Q: What does PET-MAD-S 1.6 (machine-learned potential) give for Zn3Sr2 (Cmce)?
A: The volume of the unit cell (Z = 4) is 518.1 Å³.

Task: estimate the DFT (r2SCAN) result for CsNaMoO4·2H2O (P212121).
Answer: volume of the unit cell (52 atoms) 744.1 Å³

Q: What does r²SCAN+rVV10 give for GaInBa2S5 (Cmc21)?
A: The volume of the unit cell is 909.4 Å³, the number of atoms in the cell is 36 and the volume per atom is 25.26 Å³.

Q: What does DFT (r2SCAN) give for ZrTi2O6 (Imma)?
A: The volume of the unit cell is 808.6 Å³ and the number of formula units Z is 8.

Task: estimate the optB86b-vdW result for PdBr (R-3m).
Answer: volume of the unit cell (hexagonal axes, Z = 6) 263.8 Å³

Task: estimate the DFT (r2SCAN) result for Mo2Cu2KCl9 (P1).
Answer: volume of the unit cell 357.0 Å³ and number of formula units Z 1

Task: estimate the DFT (r2SCAN) result for Mg4ZrRh5 (P4/mmm).
Answer: volume of the unit cell (Z = 1) 154.3 Å³

Q: What does DFT (PBEsol) give for GaAl2InO6 (R3)?
A: The volume of the unit cell (hexagonal axes) is 294.2 Å³, the number of atoms in the cell is 30 and the volume per atom is 9.808 Å³.

Q: What does DFT (r2SCAN) give for TaMn2LiO6 (P312)?
A: The volume of the unit cell is 214.0 Å³ and the number of atoms in the cell is 20.

Q: What does optB86b-vdW give for cubic SiP2O7 (Pa-3)?
A: The volume of the unit cell (40 atoms) is 453.2 Å³ and the volume per atom is 11.33 Å³.

Task: estimate the HSE06+D3 result for In2GeTe (I-42d).
Answer: volume of the unit cell 500.0 Å³, number of atoms in the cell 16 and volume per atom 31.25 Å³

Task: estimate the rev-vdW-DF2 result for TiZrTe6 (Pm).
Answer: volume of the unit cell 232.7 Å³, number of formula units Z 1 and volume per atom 29.09 Å³

Task: estimate the DFT (PBEsol) result for Pd2Co5Mn3 (P3m1).
Answer: volume of the unit cell 111.9 Å³ and number of atoms in the cell 10

Task: estimate the DFT (r2SCAN) result for Ir2Ni4Ca (I4/mmm).
Answer: volume of the unit cell 192.4 Å³, number of atoms in the cell 14 and volume per atom 13.74 Å³

Q: What does DFT (r2SCAN) give for Ba2ZnWO6 (Fm-3m)?
A: The volume of the unit cell is 540.4 Å³ and the number of atoms in the cell is 40.

Task: estimate the r²SCAN+SOC result for Mg2AuCu (Fm-3m).
Answer: volume of the unit cell (Z = 4) 259.9 Å³